First-principles data

Formula	Symmetry	Method	Result
Ca₃PSb	Pmmn, #59	PET-OMAD-S (machine-learned potential)	volume of the unit cell 278.8 Å³; number of atoms in the cell 10; volume per atom 27.88 Å³
PbCd₄S₄Se	I-4m2, #119	SevenNet-l3i5+D3(BJ) (machine-learned potential)	conventional cell volume 556.8 Å³; number of atoms in the cell 20
rock-salt titanium monocarbide	-	PBEsol	conventional cell volume (8 atoms) 79.21 Å³
Ir₂PtCuAl₈	C222, #21	PBEsol	unit cell volume 373.3 Å³; number of atoms in the cell 24
FeCoPdNi	Pmmm, #47	PBEsol	conventional cell volume (4 atoms) 47.10 Å³
hexagonal close-packed magnesium metal	-	PBE	unit cell volume 45.65 Å³; number of atoms in the cell 2; volume per atom 22.82 Å³
SrZn₂GaGe	Fmm2, #42	PBEsol+D3(BJ)	unit cell volume 376.1 Å³; number of formula units Z 4; volume per atom 18.80 Å³
CaFe₂Al₁₀	Cmcm, #63	r2SCAN	cell volume (Z = 4) 811.2 Å³
HfPtPd₂	P4/mmm, #123	BEEF-vdW	conventional cell volume 65.72 Å³; number of atoms in the cell 4; volume per atom 16.43 Å³
TlNaCl₂	P4/mmm, #123	PET-OMat-S (machine-learned potential)	unit cell volume 102.6 Å³; number of formula units Z 1
Cs₂TaNbO₆	P4/mmm, #123	PBEsol	unit-cell volume (10 atoms) 137.7 Å³
Cu₂HgSnS₄	I-42m, #121	WC	cell volume V 339.9 Å³; number of atoms in the cell 16
Mn5Co3	Im-3m	r2SCAN+rVV10	volume of the unit cell 192.5 Å³; number of atoms in the cell 16; volume per atom 12.03 Å³
Fe₃Co₂Ni₃	P4mm, #99	PBEsol	conventional cell volume 85.46 Å³; number of atoms in the cell 8
V₆Ga₂C	P4/mmm, #123	r2SCAN	volume of the conventional unit cell (Z = 1) 114.4 Å³
BeZnSnGeP₄	I-4, #82	PET-OMAD-S (machine-learned potential)	unit-cell volume (16 atoms) 314.8 Å³
nickel monosilicide (NiSi)	C2/m, #12	PET-OMAD-S (machine-learned potential)	cell volume 189.1 Å³; number of atoms in the cell 16
barium azide (Ba(N₃)₂)	C2/m, #12	HSE06	volume of the unit cell 253.7 Å³; number of formula units Z 2; volume per atom 18.12 Å³
Mg₂Cd₃STe₄	R3m, #160	PET-MAD-S 1.6 (machine-learned potential)	unit cell volume (hexagonal axes) 969.2 Å³; number of formula units Z 3
MnP-type platinum silicide	-	OFR2	unit cell volume (8 atoms) 119.9 Å³
SrCa₂NP	P4/mmm, #123	PBEsol+D3(BJ)	cell volume (Z = 1) 106.0 Å³
KRh₂Sb₂	I4/mmm, #139	r2SCAN+rVV10	cell volume (Z = 2) 245.6 Å³; volume per atom 24.56 Å³
TaNbPt2Au8	C2/m	SG4	volume of the conventional unit cell 398.1 Å³; number of formula units Z 2
NaCl-type thorium mononitride	-	r2SCAN	volume of the unit cell (Z = 4) 138.2 Å³; volume per atom 17.27 Å³
Hg₃SSe₂	P3m1, #156	Stillinger-Weber (force field)	unit cell volume 324.9 Å³; number of formula units Z 2
Sc₄SiTe₂	I4/mcm, #140	PBE	cell volume 644.8 Å³; number of atoms in the cell 28
SrCa2Ga2	I4/mmm	r2SCAN	unit cell volume 310.6 Å³; number of formula units Z 2; volume per atom 31.06 Å³
In₃GaN₄	Pm, #6	PET-OMat-S (machine-learned potential)	unit cell volume 119.5 Å³; number of atoms in the cell 8
sodium hydrogen selenate (NaHSeO₄)	P2₁/c, #14	r2SCAN	unit cell volume 358.3 Å³; number of formula units Z 4; volume per atom 12.80 Å³
AlGa3P4	P-43m	PBE+D3(BJ)	conventional cell volume (8 atoms) 164.1 Å³; volume per atom 20.52 Å³
PtNi₃Si₄	Pm, #6	PBEsol	volume of the conventional unit cell 100.8 Å³; number of formula units Z 1
gadolinium tungstate (Gd₂W₃O₁₂)	Ia-3d, #230	r2SCAN	volume of the unit cell 2696 Å³; number of formula units Z 8